Calculated properties

r2SCAN + SOC predicts that Cs2KTiF6 (Immm) has a total spin magnetisation (μ₀M_spin) of 0.06 T.